Simulation summary

C₄Cl₄S₃ (P-1, #2) / HSE06+D3 (remark: doubtful) / hole conductivity effective mass (directional harmonic mean): 4.413 mₑ
Zn₅HgS₆ (P1, #1) / r2SCAN / hole conductivity effective mass (directional harmonic mean): 0.511 mₑ / median photon energy hν for optical transitions: 5.587 eV
CsBa2F5 (I4/mmm) / r2SCAN (remark: doubtful: two programs disagree under PBEsol) / hole conductivity effective mass (directional harmonic mean): 3.944 mₑ
Mg2PbSe2Te (Cmc21) / WC / hole conductivity effective mass (directional harmonic mean): 1.385 mₑ
TaNb₂PO₁₀ (Cm, #8), P = 8 GPa / PBEsol / hole conductivity effective mass (directional harmonic mean): 2.194 mₑ
Cd₂Zn₂SeTe₃ (P3m1, #156) / r2SCAN / hole conductivity effective mass (directional harmonic mean): 0.263 mₑ
RbCl₂ (I4/mmm, #139), (110) plane strained biaxially by +3%, remaining dimensions unchanged / HISS (remark: doubtful) / hole conductivity effective mass (directional harmonic mean): 1.898 mₑ
C₈H₆BrN₃O₂ (P-1, #2), (001) plane strained biaxially by +2.4%, remaining dimensions unchanged / r²SCAN+D3(BJ) / hole conductivity effective mass (directional harmonic mean): 2.737 mₑ / energy relative to the unstrained structure: 1.172 meV atom⁻¹ / average in-plane stress (tensile positive): 0.667 GPa
C₆H₃F₃ (C2/c, #15), P = 3 GPa / HSE06+D3(BJ) (remark: doubtful) / hole conductivity effective mass (directional harmonic mean): 5.002 mₑ
tetragonal CaTiO₃ (I4/mcm, #140), under uniaxial strain of -1.5% in the [110] direction / SOGGA11 (remark: doubtful) / hole conductivity effective mass (directional harmonic mean): 1.974 mₑ
KCrTeO₆ (P312, #149), P = 5 GPa / LAK / hole conductivity effective mass (directional harmonic mean): 2.365 mₑ / largest on-site spin moment: 1.210 μB
C₄₆H₄₄N₆O₂ (P-1, #2) / rVV10 (remark: doubtful) / hole conductivity effective mass (directional harmonic mean): 2.233 mₑ
KLiNb2O6 (R3) / MS2 / hole conductivity effective mass (directional harmonic mean): 1.771 mₑ
MgGeF₆ (P-31c, #163) / PBEsol (remark: doubtful) / hole conductivity effective mass (directional harmonic mean): 7.877 mₑ
Y₂SeO₆ (I-42m, #121), -3% (110) biaxial strain / LDA (remark: doubtful) / hole conductivity effective mass (directional harmonic mean): 1.715 mₑ
HfO₂ (Pbcn, #60), +1.5% [001] uniaxial strain, lateral dimensions fixed / r2SCAN (remark: doubtful) / hole conductivity effective mass (directional harmonic mean): 2.915 mₑ